zinc oxide (ZnO) (space group P3m1) was studied in PET-MAD-S 1.6 (machine-learned potential), where its unit cell volume (12 atoms) equals 141.6 Å³ and its volume per atom equals 11.80 Å³.
Within r²SCAN, Co2Sn (space group P6_3/mmc) is found to have a unit-cell volume (Z = 2) of 82.53 Å³.
Within OFR2, Zn3P2S8 (space group P-4n2) is found to have a unit cell volume (Z = 2) of 544.4 Å³.
Y6Ir3CoNi2Zn3 (space group Imm2) was studied in PBEsol, where its volume of the conventional unit cell equals 559.0 Å³ and its number of atoms in the cell equals 30.